First-principles data

## Rb2LaBiTeS3 (Pm)
DFT (r2SCAN) results
unit-cell volume (Z = 1): 260.7 Å³
volume per atom: 32.58 Å³

## GaAl2F9 (P4/mmm)
PET-MAD-S 1.6+D3(BJ) (machine-learned potential) results
unit cell volume: 146.1 Å³
number of formula units Z: 1

## Co1 Cu8 (#71)
MACE-MPA-0 (machine-learned potential) results
unit cell volume: 214.5 Å³
number of formula units Z: 2

## As3 Ga3 In2 P2 (#160)
DFT-LDA results
volume of the conventional unit cell (hexagonal axes, 30 atoms): 695.3 Å³

## δ-Pd2Al3 (#164)
DFT (r2SCAN) results
unit-cell volume (5 atoms): 79.50 Å³

## thallium antimony ditelluride (#166)
DFT (r2SCAN) results
unit cell volume (hexagonal axes): 410.6 Å³
number of atoms in the cell: 12

## Cl6 La1 Rb3 (#12)
DFT (PBEsol) results
cell volume V (Z = 2): 726.1 Å³
volume per atom: 36.30 Å³

## Al3 In1 N4 (#47)
DFT (PBEsol) results
unit cell volume: 75.81 Å³
number of formula units Z: 1

## CsCl-type LaIn (Pm-3m)
DFT (r2SCAN) results
volume of the unit cell (2 atoms): 61.98 Å³

## fluorite-type platinum dialuminide (#225)
MACE-MPA-0 (machine-learned potential) results
unit cell volume: 208.8 Å³
number of formula units Z: 4

## Sr3Ni2Sn3 (C2/m)
DFT (r2SCAN) results
volume of the conventional unit cell: 434.9 Å³
number of atoms in the cell: 16
volume per atom: 27.18 Å³

## Cu4 Ga1 Te5 (#160)
r2SCAN+rVV10 results
volume of the unit cell (hexagonal axes): 763.5 Å³
number of formula units Z: 3

## Mn2 S1 Se1 (#99)
DFT (r2SCAN) results
unit cell volume: 91.44 Å³
number of formula units Z: 1

## Mo1 O7 S1 Zn2 (#4)
DFT (r2SCAN) results
unit cell volume: 289.5 Å³
number of atoms in the cell: 22

## I4 O12 Pb1 Pd1 (#1)
DFT (r2SCAN) results
volume of the conventional unit cell: 292.1 Å³
number of atoms in the cell: 18

## Cu2 Te3 (#166)
r2SCAN+rVV10 results
unit cell volume (hexagonal axes, Z = 3): 331.6 Å³

## wurtzite-derived zinc antimony nitride (#36)
DFT (PBEsol) results
unit cell volume (24 atoms): 307.5 Å³

## Cd1 Cs1 Te3 Tm1 (#63)
LAK results
unit-cell volume (24 atoms): 941.0 Å³
volume per atom: 39.21 Å³

## Ag1 Gd1 O1 Te1 (#129)
DFT (r2SCAN) results
unit cell volume: 166.4 Å³
number of formula units Z: 2
volume per atom: 20.81 Å³

## C1 N1 V1 Zr1 (#123)
DFT (PBE) results
remark: doubtful
unit cell volume (4 atoms): 43.86 Å³

## In4PAs2Sb (P-42m)
DFT (PBEsol) results
cell volume V (8 atoms): 232.0 Å³

## Pb4 Se5 Sn1 (#139)
SevenNet-l3i5 (machine-learned potential) results
cell volume: 593.5 Å³
number of atoms in the cell: 20
volume per atom: 29.67 Å³

## V2ReS6 (Cm)
r2SCAN+D3(BJ) results
volume of the unit cell: 303.1 Å³
number of formula units Z: 2

## K2LiNiF6 (Fm-3m)
PBE+U results
volume of the conventional unit cell (Z = 4): 523.2 Å³